r2SCAN predicts that β-strontium carbodiimide (space group R-3m, #166) has a unit cell volume (hexagonal axes) of 206.3 Å³, a number of atoms in the cell of 12 and a volume per atom of 17.19 Å³.